When Ga6HfSc (P4/mmm) is calculated with r2SCAN meta-GGA, the abs(CQ) for Hf is 273 MHz and the highest nuclear quadrupole resonance frequency of hafnium is 58.5 MHz.
We ran PBEsol+DMFT at 600 K with a fixed double counting on Mn2Fe5Al (I4/mmm) and found that its magnetic-ion contribution to the states at the poorer edge of the DMFT gap (0 if there is no gap or a wide band sets it) is 0.00 %.
We ran r2SCAN meta-GGA on ZnLaAsO (R-3m) and found that its frequency of the strongest IR mode is 268 cm-1, its IR intensity of the most intense mode is 1167 km/mol, its total infrared intensity is 3148 km/mol and its highest LO frequency of the IR-active modes is 525 cm-1.
When ScAg2Sb (P4/mmm) is calculated with r2SCAN meta-GGA, the Im ε_inter at ħω = 0.5 eV is 28, the Im ε_inter at ħω = 0.75 eV is 23, the Im ε_inter at ħω = 1 eV is 21, the Im ε_inter at ħω = 1.25 eV is 19, the Im ε_inter at ħω = 1.5 eV is 23 and the Im ε_inter at ħω = 2 eV is 24.
When La6CN2F3 (C2/m) is calculated with r2SCAN meta-GGA, the worst-axis resistivity scaling figure of merit ρ0 × λ is 42.5 ×10⁻¹⁶ Ω m².
When the (110) surface of In3AlSb4 (I-42m) (ending in InAlSb2 over Sb, from the bulk band edges) is calculated with r²SCAN+rVV10, the VBM depth below vacuum is 4.84 eV.
We ran r²SCAN with HSE06 band edges on F on O's site in LaBiO4 (C2/c) (site 8f at 0.16 0.29 0.66) (remark: further charges may be stable) and found that its (+/-) thermodynamic transition level above the valence band edge is 1.98 eV and its (+/-) thermodynamic transition level below the conduction band edge is 0.48 eV.
When C in place of Si at the interface of SiO2 on Si(110), abrupt model (1.59×10¹⁴ per cm²) is calculated with r2SCAN meta-GGA (remark: an idealized interface; this method failed its lab check), the impurity energy at the interface relative to the Si interior is -0.32 eV and the dopant-induced potential step at the SiO2/Si interface (positive when SiO2 bands rise relative to Si) is 0.03 eV.
We ran r2SCAN meta-GGA on Ga3CoCr5 (P4/nmm) and found that its incompressibility is 106 GPa.
We ran r2SCAN meta-GGA on AlCO2N (C2/c) and found that its formation energy from the elements is -1.57 eV per atom.
We ran r²SCAN+rVV10 on UH4C8O6 (P-1) and found that its mean U Bader volume is 15.3 Å³, its mean H Bader volume is 6.0 Å³, its mean C Bader volume is 9.3 Å³ and its mean O Bader volume is 16.3 Å³.
We ran r²SCAN+U on Ti8O15 (P1) and found that its effective mass of electrons at an angle of 13° to the crystallographic b axis is 3.8 mₑ, its effective mass mn* for electrons 6° away from the a axis is 4.7 mₑ and its effective electron mass along c* is 10 mₑ.
When PtRh (Pmmn) is calculated with r2SCAN meta-GGA, the Rh magnetic moment is 0.18 μ_B and the Pt magnetic moment is 0.06 μ_B.
When a H vacancy (V_{H}) in C22H34Cu2I2O4S4 (C2/m) (Wyckoff position 8j (0.19, 0.2, 0.02)) is calculated with r²SCAN+rVV10 with HSE06 band edges, the (0/-) thermodynamic transition level above the valence band edge is 3.24 eV and the (0/-) thermodynamic transition level below the conduction band edge is 0.35 eV.
We ran DFT (PBEsol) on HgCu2SiSeS2Te (Cm) (-0.5% uniaxial strain parallel to [100]) and found that its minimum optical phonon frequency ω_min at the Γ point (imaginary modes negative) is 25.66 cm-1.
When VTi7N8 (Fm-3m) is calculated with r2SCAN meta-GGA, the mean Ti Bader volume is 7.6 Å³, the mean V Bader volume is 8.2 Å³ and the mean N Bader volume is 11.2 Å³.